Calculated properties

When ML PtSe2 on a PdBi2 electrode is calculated with r2SCAN+rVV10, the unrelaxed work of separation W_sep is 0.413 J/m², the sheet-to-surface distance is 3.18 Å, the contact work function is 3.83 eV and the shift of the vacuum level caused by the 2D overlayer is 0.852 eV.
When monolayer Bi2Te3 on NbSe2 is calculated with r2SCAN+rVV10, the unrelaxed work of separation W_sep is 0.279 J/m², the sheet-to-surface distance is 3.38 Å, the contact work function is 5.80 eV and the shift of the vacuum level caused by the 2D overlayer is -0.415 eV.
When monolayer PtSe2 on Al(100) is calculated with r2SCAN+rVV10, the unrelaxed work of separation W_sep is 0.576 J/m², the sheet-to-surface distance is 2.554 Å, the contact work function is 4.408 eV and the shift of the vacuum level caused by the 2D overlayer is 0.517 eV.
When ML GeS on a PtTe electrode is calculated with r2SCAN+rVV10, the unrelaxed work of separation W_sep is 0.353 J/m², the sheet-to-surface distance is 3.22 Å, the contact work function is 4.761 eV and the shift of the vacuum level caused by the 2D overlayer is -0.011 eV.